formula  space group  functional  result
La₂Rh₄ZnSb₃  No. 115  r²SCAN  resistivity × MFP, worst axis 52.4 ×10⁻¹⁶ Ω m²
SrCdGa3  I-4m2  r²SCAN  resistivity × MFP, worst axis 30.5 ×10⁻¹⁶ Ω m²
Ca₂PaRh₂  No. 15  r²SCAN  resistivity × MFP, worst axis 46.0 ×10⁻¹⁶ Ω m²
Mg2Ag2In  C2/c  r²SCAN  resistivity × MFP, worst axis 15.8 ×10⁻¹⁶ Ω m²
Hf₂Pd₉Cu  No. 123  r²SCAN  resistivity × MFP, worst axis 33.7 ×10⁻¹⁶ Ω m²
Sn₃Se  No. 25  r²SCAN+rVV10  resistivity × MFP, worst axis 15.9 ×10⁻¹⁶ Ω m²
Y₅MgAu₄  No. 123  r²SCAN  resistivity × MFP, worst axis 16.5 ×10⁻¹⁶ Ω m²
NbNiIn  I4mm  r²SCAN  resistivity × MFP, worst axis 12.8 ×10⁻¹⁶ Ω m²
Y9Al3N2  P-3m1  r²SCAN  resistivity × MFP, worst axis 29.9 ×10⁻¹⁶ Ω m²; degree of spin polarization of the current 1 %
Li₄Pd₂TlGe  No. 115  r²SCAN  resistivity × MFP, worst axis 13.4 ×10⁻¹⁶ Ω m²
WFe₂Pt  No. 123  r²SCAN  resistivity × MFP, worst axis 11.9 ×10⁻¹⁶ Ω m²
HfNi₆Al  No. 123  r²SCAN  resistivity × MFP, worst axis 24.9 ×10⁻¹⁶ Ω m²; degree of spin polarization of the current 9 %
Ti₄MnAl₃  No. 123  r²SCAN  resistivity × MFP, worst axis 35.3 ×10⁻¹⁶ Ω m²; degree of spin polarization of the current 2 %
Sc₂PdPtGa₄  No. 38  r²SCAN  resistivity × MFP, worst axis 19.7 ×10⁻¹⁶ Ω m²
HfAu₄Zn₅  No. 123  r²SCAN  resistivity × MFP, worst axis 13.6 ×10⁻¹⁶ Ω m²
Sc₂TiPt₃  No. 71  r²SCAN  resistivity × MFP, worst axis 59.4 ×10⁻¹⁶ Ω m²
Sc₂Mg₂Au₃  No. 166  r²SCAN  resistivity × MFP, worst axis 18.5 ×10⁻¹⁶ Ω m²
Y₃Ni₂In₄  No. 174  r²SCAN  resistivity × MFP, worst axis 79.6 ×10⁻¹⁶ Ω m²
YMgRh₂  No. 123  r²SCAN  resistivity × MFP, worst axis 15.9 ×10⁻¹⁶ Ω m²
Mg₃AgAu₆  No. 11  r²SCAN  resistivity × MFP, worst axis 18.9 ×10⁻¹⁶ Ω m²
La₂Rh₂Al  No. 64  r²SCAN  resistivity × MFP, worst axis 18.2 ×10⁻¹⁶ Ω m²
Y2RuIn8  P4/mmm  r²SCAN  resistivity × MFP, worst axis 28.9 ×10⁻¹⁶ Ω m²
CaMg₄Au₂  No. 136  r²SCAN  resistivity × MFP, worst axis 19.1 ×10⁻¹⁶ Ω m²
Y₃Ir₂  No. 164  r²SCAN  resistivity × MFP, worst axis 20.6 ×10⁻¹⁶ Ω m²
ScZrAsP  No. 123  r²SCAN  resistivity × MFP, worst axis 15.0 ×10⁻¹⁶ Ω m²
VNiP  No. 189  r²SCAN  resistivity × MFP, worst axis 36.6 ×10⁻¹⁶ Ω m²
Cr₂NiRh₆  No. 69  r²SCAN  resistivity × MFP, worst axis 9.77 ×10⁻¹⁶ Ω m²; degree of spin polarization of the current 3 %
ZrAu5  C2/m  r²SCAN  resistivity × MFP, worst axis 18.9 ×10⁻¹⁶ Ω m²
La2MgRh5B2  P4/mbm  r²SCAN  resistivity × MFP, worst axis 26.8 ×10⁻¹⁶ Ω m²
MnCu₆Zn₂  No. 12  r²SCAN  resistivity × MFP, worst axis 18.0 ×10⁻¹⁶ Ω m²
CoRhIrPt  No. 99  r²SCAN  resistivity × MFP, worst axis 22.6 ×10⁻¹⁶ Ω m²
In₂Ga₂Sn  No. 12  r²SCAN  resistivity × MFP, worst axis 20.1 ×10⁻¹⁶ Ω m²